Simulation summary

We ran r2SCAN+rVV10 on NH4CH2O2N (space group Ibam) and found that its convex hull distance ΔE_hull is 0.0 meV atom⁻¹, its cohesive energy Ec is 4.10 eV per atom and its mass per unit volume is 1.54 g/cc.
We ran DFT-r2SCAN on cubic bismuth zirconate (space group Fd-3m, No. 227) and found that its convex hull distance ΔE_hull is 75 meV atom⁻¹, its cohesive energy Ec is 5.81 eV per atom, its mass per unit volume is 7.67 g/cc and its ΔHf (incl. SOC) is -2.453 eV per atom.
When triclinic NbVF6 (space group P-1, No. 2) is calculated with r2SCAN+U, the convex hull distance ΔE_hull is 5 meV atom⁻¹ and the mass per unit volume is 3.70 g/cc.
When monoclinic BaHgF4 (space group C2/c, No. 15) is calculated with DFT-r2SCAN, the convex hull distance ΔE_hull is 26 meV atom⁻¹, the cohesive energy Ec is 3.88 eV per atom, the mass per unit volume is 6.36 g/cc and the ΔHf (incl. SOC) is -2.870 eV per atom.
When cubic Ca3Cr2Ti3O12 (space group Ia-3d, No. 230) is calculated with r2SCAN+U, the convex hull distance ΔE_hull is 21 meV atom⁻¹ and the mass per unit volume is 3.85 g/cc.
We ran r2SCAN+rVV10 on monoclinic EuGeBr4 (space group C2, No. 5) and found that its convex hull distance ΔE_hull is 48 meV atom⁻¹, its cohesive energy Ec is 3.47 eV per atom and its mass per unit volume is 4.58 g/cc.
We ran r2SCAN+rVV10 on monoclinic FeSb2Se4 (space group C2/m, No. 12) and found that its convex hull distance ΔE_hull is 40 meV atom⁻¹, its cohesive energy Ec is 3.32 eV per atom, its mass per unit volume is 5.75 g/cc and its ΔHf (incl. SOC) is -0.270 eV per atom.
When monoclinic Bi3CrSe6 (space group P2_1/m, No. 11) is calculated with r2SCAN+rVV10, the convex hull distance ΔE_hull is 51 meV atom⁻¹, the cohesive energy Ec is 3.25 eV per atom, the mass per unit volume is 7.00 g/cc and the ΔHf (incl. SOC) is -0.415 eV per atom.